Calculated properties

Ac₂Pd₂Au [#65] | DFT (r2SCAN) | spectral position of the reflectivity minimum: 460 nm | reflectivity at the dip: 39 %
In₃BP₄ [#115] | GFN1-xTB (tight binding) | C44: 29.06 GPa | Poisson's ratio (Hill): 0.355 | calculated Vickers hardness (empirical relation): 3.925 GPa | longitudinal sound velocity vl (polycrystalline): 5.136 km/s | polycrystalline transverse sound velocity: 2.434 km/s | θD^el: 288.1 K
Ba2MgGe2O7 [P-421m] | vdW-DF2 (remark: doubtful: it includes the strain energy of another functional's geometry) | ΔHf: -2.63 eV atom⁻¹
Cs₄RbH₅ [#166] | r2SCAN+rVV10 | mean Bader effective charge QB of Cs: 0.76 e | mean Bader effective charge QB of Rb: 0.78 e | mean Bader effective charge QB of H: -0.76 e
Cs₂KFeF₆ double perovskite | r2SCAN+U and HSE06 | max. polar LO freq.: 514 cm-1
(N₂H₆)(H₂PO₄)₂ [#14] | r2SCAN+rVV10 | O 2p orbital occupancy per atom: 5.0 | occupied O 2p band center relative to the valence band maximum: -2.50 eV
Pt₆GaSi [#121] | DFT (r2SCAN) | reflectance at 450 nm: 57 % | reflectance at 550 nm: 58 % | reflectance at 633 nm: 57 % | reflectance at 650 nm: 56 %
InGaN2 [Pmc21] | DFT (r2SCAN) | Ga–N nearest-neighbor distance: 1.94 Å | In–N nearest-neighbor distance: 2.13 Å
La₆Zn₅Bi [#65] | DFT (r2SCAN) | C_abs/V of a small sphere in water (400–700 nm): 20 μm²/μm³ | C_abs/V of a small sphere in water (700–1350 nm): 4.3 μm²/μm³
SrAs2Sc2O7 [R32] | DFT-PBEsol (remark: without LO-TO splitting) | highest optical phonon frequency at Γ: 832 cm-1
Ca4Au2N [I4/mmm] | DFT (r2SCAN) | luminous transmittance T_lum for a 10 nm thin film: 50 % | width of the hyperbolic region: 0.00 eV | interband ε2 averaged over 800–2500 nm: 20
CuGeSe₃ [#12] | r2SCAN+rVV10 | ε2^inter(3 eV): 5.9 | ε2^inter(5 eV): 8.4
RhPt₂Al₃ [#123] | DFT (r2SCAN) | mean atomic volume: 14.0 Å^3/atom
monoclinic Gd2O3 [C2/m] | hybrid DFT (HSE06) | largest single-site spin moment (m_max): 6.847 μB
AgHg₅O₆ [#2] | hybrid DFT (HSE06) | maximum absolute local magnetic moment on Ag (atomic-sphere integration): 0.45 μB | maximum absolute local magnetic moment on O (atomic-sphere integration): 0.14 μB
Mn₅Ga₃ [#65] | PBEsol+DMFT at 600 K with a fixed double counting | relative DMFT spectral weight of the magnetic ions at the poorer gap edge (taken as 0 for no gap or a gap set by a wide band): 0.00 %
YNi2B2 [Fddd] | DFT (r2SCAN) | DOS near EF (about ±0.2 eV): 0.504 states/eV per atom
HoPdZn [#189] | DFT (r2SCAN) | √⟨u_c²⟩ of Ho at 298 K: 0.096 Å | root-mean-square displacement of holmium perpendicular to the c axis at 298 K: 0.094 Å | √⟨u_c²⟩ of Pd at 298 K: 0.113 Å | root-mean-square displacement of palladium perpendicular to the c axis at 298 K: 0.099 Å | √⟨u_c²⟩ of Zn at 298 K: 0.110 Å | root-mean-square displacement of zinc perpendicular to the c axis at 298 K: 0.111 Å
TiPdAg₂ [#99] | DFT (r2SCAN) | N(EF): 0.59 per eV per atom
KZn4As3 [P4/mmm] | SCAN | calculated band gap: 0.23 eV
Ti4CN3 [P2/c] | DFT-PBEsol | electron-phonon coupling strength: 0.50 | percentage of the electron-phonon coupling constant λ from the three lowest branches: 9 % | superconducting critical temperature Tc: 3.2 K | anisotropic Tc: 3.5 K | McMillan Tc: 3.6 K | Allen–Dynes Tc: 3.7 K
Er₃Os [#62] | DFT (r2SCAN) | mean Bader effective charge QB of Er: 0.99 e | mean Bader effective charge QB of Os: -2.96 e
AlCr₅Se₈ [#216], at 600 K | DFT (r2SCAN) | lattice heat conductivity: 4.7 W/mK | lattice thermal conductivity without isotope scattering: 4.8 W/mK | lattice thermal conductivity κL for 100 nm grains: 2.7 W/mK | phonon thermal diffusivity Dph: 2.5 mm²/s | CV per unit volume: 1.91 MJ/(m³ K) | Cv-weighted anharmonic phonon linewidth as % of frequency: 1.6
Cu3Ir [I4/mmm] | DFT (r2SCAN) | crystallographic density Dx: 12.94 g/cm^3 | mean nearest-neighbour distance: 2.582 Å | a: 3.685 Å | c-axis length: 7.235 Å | average Ir-site bond length (12 nearest neighbors): 2.590 Å
Sc₂Hf [#8] | DFT (r2SCAN) | Sc 3d orbital occupancy per atom: 1.8 | centroid of the occupied Sc 3d PDOS (EF = 0): -0.93 eV | Hf 5d orbital occupancy per atom: 3.2 | centroid of the occupied Hf 5d PDOS (EF = 0): -1.23 eV
Lu6IrO12 [R-3] | r2SCAN shifted to the HSE06 gap | refractive index extrapolated to infinite wavelength: 2.33 | high-frequency dielectric constant ε∞: 5.43 | real part of the complex refractive index at 589 nm: 3.25 | optical birefringence (λ → ∞): 0.025 | double refraction for 589 nm light: 0.460 | direct absorption onset at α = 1 μm⁻¹: 2.04 eV
Au₂Ga₂Se₃S [#5] | DFT (r2SCAN) | bulk modulus under hydrostatic loading: 31.3 GPa
Y₄GeSiC [#63] | DFT (r2SCAN) | Y–C nearest-neighbor distance: 2.34 Å | Y–Ge nearest-neighbor distance: 2.95 Å | Y–Si nearest-neighbor distance: 2.95 Å
Si₃C [#31], -1% biaxial strain in the (100) plane | hybrid DFT (HSE06) | DOS near EF (about ±0.2 eV): 0.035 states/eV per atom
LiFeW₂O₈ [#15] | r2SCAN+U | compression modulus: 119 GPa
F-43m InP(110) on F-43m BeSe(110) | r2SCAN+rVV10 with HSE06 band edges | barrier height for holes going from InP to BeSe: 0.794 eV | barrier height for electrons going from BeSe to InP: -1.16 eV
HfNi₁₂Al₃ [#123] | DFT (r2SCAN) | avg. Bader vol. (Hf): 11.7 Å³ | avg. Bader vol. (Ni): 12.9 Å³ | avg. Bader vol. (Al): 5.1 Å³